Calculated properties

## trigonal GaInSc2N4 (P3m1)
GGA-PBEsol results
unit cell volume: 109.7 Å³
number of atoms in the cell: 8

## tetragonal Ni2PtGe3 (P4/mmm)
BEEF-vdW results
unit cell volume (6 atoms): 86.65 Å³

## cubic Al4Rh3Pt (Im-3m)
SCAN results
unit cell volume: 211.5 Å³
number of formula units Z: 2

## triclinic C22H24Te4 (P-1)
r²SCAN+D3(BJ) results
unit cell volume: 1135 Å³
number of formula units Z: 2

## AlB2-type YB2
rSCAN results
unit cell volume (Z = 1): 36.22 Å³

## monoclinic Zr4Y2O11 (Cm)
r²SCAN results
unit cell volume (34 atoms): 415.1 Å³

## C4Cl3CoO4Ge (R3)
HSE06+D3(BJ) results
unit cell volume (hexagonal axes, Z = 3): 761.6 Å³

## Be2C (Fm-3m)
GGA-PBEsol results
unit cell volume: 80.06 Å³
number of formula units Z: 4

## Ba2Eu2Cu2Ti2O11 (P4/mmm)
r²SCAN results
unit cell volume (Z = 1): 237.7 Å³
volume per atom: 12.51 Å³

## CaGaAlS4 (P4/nbm)
PET-MAD-S 1.6 (machine-learned potential) results
unit cell volume: 310.8 Å³
number of formula units Z: 2

## rhombohedral SnNiTe2 (R-3m)
rSCAN results
unit cell volume (hexagonal axes): 287.4 Å³
number of formula units Z: 3

## monoclinic Tl3LiSb2Se6 (C2/m)
r²SCAN+rVV10 results
unit cell volume: 620.6 Å³
number of atoms in the cell: 24

## tetragonal IrSr2N (P4/mmm)
r²SCAN+rVV10 results
unit cell volume: 107.7 Å³
number of formula units Z: 1

## SiSn (Cm)
GGA-PBE results
unit cell volume: 667.1 Å³
number of formula units Z: 12
volume per atom: 27.80 Å³

## monoclinic Ga2S3 (Cc)
PET-OMAD-S+D3(BJ) (machine-learned potential) results
unit cell volume (Z = 4): 404.7 Å³

## tetragonal Ga5RuU (P4/mmm)
DFT-LDA results
remark: not the ground state; doubtful
unit cell volume: 119.0 Å³
number of formula units Z: 1

## tetragonal TbB4 (P4/mbm)
SCAN results
unit cell volume (Z = 4): 201.0 Å³

## rocksalt LaN
PET-OMat-S (machine-learned potential) results
unit cell volume: 149.6 Å³
number of formula units Z: 4
volume per atom: 18.69 Å³

## tetragonal AlNiGe (P4/nmm)
r²SCAN results
unit cell volume: 85.68 Å³
number of formula units Z: 2

## PdZn3 (I4/mmm)
PET-OMat-S (machine-learned potential) results
unit cell volume (Z = 2): 115.8 Å³

## rhombohedral CsIO3 (R3m)
vdW-DF-cx results
unit cell volume (hexagonal axes): 295.7 Å³
number of formula units Z: 3

## GeSi2Se6 (C2/c)
r²SCAN+rVV10 results
unit cell volume (Z = 4): 935.3 Å³

## orthorhombic Pb7La3 (Cmmm)
PET-OMat-S (machine-learned potential) results
unit cell volume (20 atoms): 624.7 Å³

## bcc Fe (Im-3m)
r²SCAN results
unit cell volume (2 atoms): 23.40 Å³